Computed values

CsF (caesium fluoride) (space group I4/mcm, tetragonal), ISPIN = 1
functional: DFT (r2SCAN)
density: 3.41 g/cm³
cohesive energy: 3.58 eV/atom
experimental value: CsF (Fm-3m): density = 4.65 g/cm³, cohesive energy = 169 kcal/mol (six-coordinate structure)